{"compound": "CsK2Cl3", "space_group": "P-3m1", "method": "AM05", "volume of the conventional unit cell (6 atoms) [Å³]": 213.4}
{"compound": "zinc blende MgSe", "method": "DFT-HSE06", "unit-cell volume [Å³]": 210.3, "number of atoms in the cell": 8}
{"compound": "AlCu", "space_group": "P-6m2, #187", "method": "PET-OMat-S (machine-learned potential)", "volume of the conventional unit cell [Å³]": 27.07, "number of formula units Z": 1}
{"compound": "NiPd3Fe4", "space_group": "I4/mmm, #139", "method": "DFT-PBEsol", "unit cell volume [Å³]": 201.7, "number of formula units Z": 2}
{"compound": "Bi2CdK4", "space_group": "R-3m, #166", "method": "DFT (LDA)", "unit cell volume (hexagonal axes, 21 atoms) [Å³]": 898.8, "volume per atom [Å³]": 42.80}
{"compound": "AgLi2B", "space_group": "P-3m1, #164", "method": "DFT-r2SCAN", "unit cell volume (8 atoms) [Å³]": 111.5}
{"compound": "BeMg3As2O", "space_group": "P4/mmm, #123", "method": "TPSS", "unit cell volume (Z = 1) [Å³]": 132.4, "volume per atom [Å³]": 18.91}
{"compound": "ZnHgMg2O4", "space_group": "Imm2, #44", "method": "MACE-MPA-0 (machine-learned potential)", "unit cell volume [Å³]": 379.8, "number of formula units Z": 4}
{"compound": "SnFe4Si3", "space_group": "R3, #146", "method": "DFT (LDA)", "volume of the conventional unit cell (hexagonal axes, 24 atoms) [Å³]": 280.1}
{"compound": "IrW2B6", "space_group": "Cmcm, #63", "method": "DFT-r2SCAN", "cell volume (36 atoms) [Å³]": 337.0}
{"compound": "Cr6V", "space_group": "C2/m, #12", "method": "DFT-PBEsol", "unit-cell volume [Å³]": 158.9, "number of formula units Z": 2}
{"compound": "Ni3Fe5", "space_group": "Cmmm, #65", "method": "DFT-PBEsol", "unit cell volume [Å³]": 173.5, "number of formula units Z": 2}
{"compound": "Al4PSb3", "space_group": "P-4m2, #115", "method": "r2SCAN+D3(BJ)-ATM", "unit-cell volume [Å³]": 213.4, "number of formula units Z": 1, "volume per atom [Å³]": 26.67}
{"compound": "S", "space_group": "C2/m, #12", "method": "DFT (LDA)", "cell volume (16 atoms) [Å³]": 342.0}
{"compound": "CuRb2Cl4", "space_group": "Cmce, #64", "method": "SevenNet-0 (machine-learned potential)", "unit cell volume [Å³]": 832.4, "number of atoms in the cell": 28, "volume per atom [Å³]": 29.73}
{"compound": "Ti4CoN2", "space_group": "Cmcm", "method": "DFT-r2SCAN", "volume of the conventional unit cell (28 atoms) [Å³]": 327.6, "volume per atom [Å³]": 11.70}